First-principles data

Q: What does DFT-PBEsol give for Cu4Rh2Al9 (R3, rhombohedral)?
A: The volume of the unit cell (hexagonal axes, 45 atoms) is 667.2 Å³.

Task: estimate the DFT-HSE06 result for inverse spinel NiCo2O4 (Imma, orthorhombic).
Answer: volume of the unit cell (Z = 4) 266.6 Å³

Q: What does DFT (LDA) give for Y2Li2MgSn (P-6m2)?
A: The volume of the unit cell is 137.2 Å³ and the number of formula units Z is 1.

Q: What does PET-OMat-S (machine-learned potential) give for Cr2ZrS4 (C2/m, monoclinic)?
A: The volume of the unit cell is 254.5 Å³, the number of formula units Z is 2 and the volume per atom is 18.18 Å³.

Task: estimate the DFT-PBEsol result for Sr4Hf3O10 (I4/mmm).
Answer: volume of the unit cell (Z = 2) 484.4 Å³

Task: estimate the SevenNet-l3i5 (machine-learned potential) result for Li3YAs2 (P-3m1, trigonal).
Answer: volume of the unit cell (6 atoms) 106.0 Å³ and volume per atom 17.67 Å³

Q: What does GFN1-xTB (tight binding) give for Ag2CdI4 (I-42m)?
A: The volume of the unit cell is 530.5 Å³, the number of atoms in the cell is 14 and the volume per atom is 37.90 Å³.

Task: estimate the PET-OMat-S (machine-learned potential) result for Sr2NiO3I (P4/nmm, tetragonal).
Answer: volume of the unit cell 275.9 Å³ and number of atoms in the cell 14

Q: What does DFT-PBEsol give for RbKInSb (P-6m2, hexagonal)?
A: The volume of the unit cell is 300.0 Å³ and the number of formula units Z is 2.

Task: estimate the DFT-r2SCAN result for Cd2Zn2S3Te (R3m).
Answer: volume of the unit cell (hexagonal axes) 588.0 Å³ and number of formula units Z 3

Task: estimate the rVV10 result for GeSb2S2Te2 (R3m, rhombohedral).
Answer: volume of the unit cell (hexagonal axes) 595.8 Å³ and number of atoms in the cell 21

Task: estimate the DFT-r2SCAN result for TaFeP (P-62m, hexagonal).
Answer: volume of the unit cell 115.3 Å³, number of atoms in the cell 9 and volume per atom 12.81 Å³

Task: estimate the DFT-PBEsol result for ScAuZn2 (Fm-3m, cubic).
Answer: volume of the unit cell 251.8 Å³ and number of atoms in the cell 16

Q: What does DFT-r2SCAN give for orthorhombic LiCuVO4?
A: The volume of the unit cell is 283.6 Å³ and the number of atoms in the cell is 28.

Q: What does DFT-PBEsol give for ZrTi3N4O2 (Cm, monoclinic)?
A: The volume of the unit cell is 227.4 Å³ and the number of atoms in the cell is 20.

Task: estimate the DFT-PBEsol result for BaNbMnP2 (I-4m2, tetragonal).
Answer: volume of the unit cell (10 atoms) 201.4 Å³

Q: What does PET-OMat-S (machine-learned potential) give for Cs2NaTaTe4 (I-42m, tetragonal)?
A: The volume of the unit cell (Z = 2) is 699.9 Å³.

Q: What does CHGNet 0.3.0+D3(BJ) (machine-learned potential) give for Ga2PAs (Pmn2_1, orthorhombic)?
A: The volume of the unit cell (8 atoms) is 169.9 Å³ and the volume per atom is 21.24 Å³.

Task: estimate the PET-OMAD-S (machine-learned potential) result for Cs2PtP2 (Cmcm).
Answer: volume of the unit cell (Z = 4) 616.3 Å³

Task: estimate the DFT-r2SCAN result for MgGa6Al (P4/mmm, tetragonal).
Answer: volume of the unit cell (Z = 1) 151.7 Å³

Task: estimate the OFR2 result for wolframite-type GaTaO4 (P2/c).
Answer: volume of the unit cell (12 atoms) 127.5 Å³ and volume per atom 10.62 Å³

Task: estimate the DFT-r2SCAN result for Hf4Mo3Mn5 (P-6m2, hexagonal).
Answer: volume of the unit cell 201.0 Å³ and number of formula units Z 1

Q: What does r2SCAN+rVV10 give for Ba2Mg2As2O (P63/mmc)?
A: The volume of the unit cell (14 atoms) is 346.1 Å³ and the volume per atom is 24.72 Å³.

Q: What does r2SCAN+rVV10 give for NaBa3US6 (R-3c, rhombohedral)?
A: The volume of the unit cell (hexagonal axes, Z = 6) is 1838 Å³ and the volume per atom is 27.85 Å³.

Q: What does PBE0 give for Pb4CdSTe4 (R3m, rhombohedral)?
A: The volume of the unit cell (hexagonal axes, 30 atoms) is 944.6 Å³.

Q: What does PET-OMat-S (machine-learned potential) give for KBiO2 (R-3m, rhombohedral)?
A: The volume of the unit cell (hexagonal axes, 12 atoms) is 215.5 Å³ and the volume per atom is 17.96 Å³.

Q: What does SevenNet-l3i5 (machine-learned potential) give for AuBiF4 (I4_1/amd, tetragonal)?
A: The volume of the unit cell (Z = 4) is 382.9 Å³.

Q: What does DFT-r2SCAN give for BaLa5Ga3 (P6_3/mcm, hexagonal)?
A: The volume of the unit cell (Z = 2) is 538.6 Å³.

Task: estimate the r2SCAN+U result for HgNi3O4 (P6_3/mmc, hexagonal).
Answer: volume of the unit cell 173.6 Å³ and number of atoms in the cell 16

Q: What does r2SCAN+rVV10 give for Rb2Y2PuS6 (C2/m, monoclinic)?
A: The volume of the unit cell (Z = 2) is 643.7 Å³ and the volume per atom is 29.26 Å³.

Q: What does r2SCAN+rVV10 give for FeTh8Ru7Te8 (F-43m)?
A: The volume of the unit cell (Z = 4) is 2336 Å³.

Task: estimate the DFT-PBE result for SrPt2Al (Cmcm).
Answer: volume of the unit cell (16 atoms) 345.8 Å³